crystal & symmetry & functional & result \\
\hline
Na$_5$AlP$_2$O$_8$F$_2$ & P$\bar{3}$ & DFT-r2SCAN & Na RMS displacement per axis at 298 K 0.115 angstrom; Al RMS displacement per axis at 298 K 0.070 angstrom; P RMS displacement per axis at 298 K 0.071 angstrom; O RMS displacement per axis at 298 K 0.103 angstrom; F RMS displacement per axis at 298 K 0.092 angstrom \\
CrNb$_4$Si$_3$ & I4/mcm & DFT-r2SCAN & Nb RMS displacement per axis at 298 K 0.056 angstrom; Cr RMS displacement per axis at 298 K 0.064 angstrom; Si RMS displacement per axis at 298 K 0.064 angstrom \\
L12 InZr$_3$ & - & DFT-r2SCAN & Zr RMS displacement per axis at 298 K 0.078 angstrom; In RMS displacement per axis at 298 K 0.075 angstrom \\
EuNaAsS$_4$ & Ama2 & DFT-r2SCAN & Na RMS displacement per axis at 298 K 0.226 angstrom; Eu RMS displacement per axis at 298 K 0.126 angstrom; As RMS displacement per axis at 298 K 0.101 angstrom; S RMS displacement per axis at 298 K 0.130 angstrom \\
Ag4P2S7 & C2/c & DFT-r2SCAN & Ag RMS displacement per axis at 298 K 0.186 angstrom; P RMS displacement per axis at 298 K 0.107 angstrom; S RMS displacement per axis at 298 K 0.127 angstrom \\
Al$_2$PdLi & Fm$\bar{3}$m & DFT-r2SCAN & Li RMS displacement per axis at 298 K 0.106 angstrom; Pd RMS displacement per axis at 298 K 0.078 angstrom; Al RMS displacement per axis at 298 K 0.081 angstrom \\
Sn$_3$Zn$_2$O$_8$ & P6$_3$mc & DFT-r2SCAN & Zn RMS displacement per axis at 298 K 0.082 angstrom; Sn RMS displacement per axis at 298 K 0.066 angstrom; O RMS displacement per axis at 298 K 0.078 angstrom \\
CrHoTeO$_6$ & P$\bar{3}$1c & r2SCAN+U & Ho RMS displacement per axis at 298 K 0.065 angstrom; Cr RMS displacement per axis at 298 K 0.058 angstrom; Te RMS displacement per axis at 298 K 0.053 angstrom; O RMS displacement per axis at 298 K 0.074 angstrom \\
In$_3$Ru & P4$_2$/mnm & DFT-r2SCAN & Ru RMS displacement per axis at 298 K 0.064 angstrom; In RMS displacement per axis at 298 K 0.094 angstrom \\
Ti$_4$Ni$_{15}$O$_{24}$ & P$\bar{3}$m1 & r2SCAN+U & Ni RMS displacement per axis at 298 K 0.062 angstrom; Ti RMS displacement per axis at 298 K 0.059 angstrom; O RMS displacement per axis at 298 K 0.071 angstrom \\
TiZnBaSe$_4$ & P4/nbm & r2SCAN+rVV10 & Ba RMS displacement per axis at 298 K 0.130 angstrom; Zn RMS displacement per axis at 298 K 0.124 angstrom; Ti RMS displacement per axis at 298 K 0.102 angstrom; Se RMS displacement per axis at 298 K 0.117 angstrom \\
CuMg3Sn2S8 & Imm2 & DFT-r2SCAN & Cu RMS displacement per axis at 298 K 0.113 angstrom; Mg RMS displacement per axis at 298 K 0.108 angstrom; Sn RMS displacement per axis at 298 K 0.097 angstrom; S RMS displacement per axis at 298 K 0.097 angstrom \\